First-principles data

monoclinic AgAu2TeSe3Br (Cm, no. 8) / HSE06 (remark: doubtful: it relaxed to a cell whose proportions differ from the given one's by over 8%) / unit cell volume: 476.8 Å³ / number of atoms in the cell: 16
BaBi2Sc2O7 (R32) / MACE-MPA-0 (machine-learned potential) / unit cell volume (hexagonal axes): 763.3 Å³ / number of formula units Z: 3 / volume per atom: 21.20 Å³
Ni2B (I4/mcm) / mBEEF / unit cell volume: 101.4 Å³ / number of atoms in the cell: 12 / volume per atom: 8.447 Å³
monoclinic MnCoNi3 (Cm, no. 8) / PBEsol / unit cell volume (Z = 2): 103.4 Å³ / volume per atom: 10.34 Å³